Simulation summary

Fe₃Co₄ (R3̄m) / r²SCAN / unscreened plasma energy of free electrons: 6.91 eV / least unscreened plasma energy over polarisations: 6.75 eV / lowest plasmon: 6.95 eV / plasmonic quality −ε1/ε2 at 633 nm: 0.23 / sunlight absorbed by an opaque piece: 34 % / daylight through a 10 nm film: 25 %
La5Bi3O12 (P212121) / r²SCAN+U / shear modulus: 33 GPa / Young's modulus: 86 GPa
DySb (Pm3̄m) / r²SCAN+rVV10 / colour CIELAB (L*): 67 / colour CIELAB (a*): -8 / colour CIELAB (b*): -7 / colour CIELAB (C*): 10
ordered V₂W₂.₅Mo₀.₅ (P4/mmm) / r²SCAN / states at Fermi level with spin-orbit coupling: 0.58 per eV per atom
Ti₂Ni₂AlSb (I4̄2d) / HSE06 with spin–orbit coupling / undoped conductivity over relaxation time (a, 600 K): 0.010 ×10¹⁸ per Ω m s / undoped conductivity over relaxation time (a, 900 K): 0.22 ×10¹⁸ per Ω m s / undoped conductivity over relaxation time (c, 600 K): 0.0085 ×10¹⁸ per Ω m s / undoped conductivity over relaxation time (c, 900 K): 0.19 ×10¹⁸ per Ω m s
Ba₂MnSe₃ (Cmcm) / r²SCAN+rVV10 / distance to the next valence band of its spin: 0.00 eV
Hf₂TiRh₃ (P3̄m1) / r²SCAN / field gradient Vzz (Hf): 0.43 ×10²¹ V/m² / field gradient's asymmetry (Hf): 0.00 / quadrupole coupling size (Hf): 35.4 MHz / highest NQR line (Hf): 7.58 MHz / field gradient Vzz (Ti): -0.03 ×10²¹ V/m²
La₂O₂Te (I4/mmm) / r²SCAN / distance to the next valence band: 0.00 eV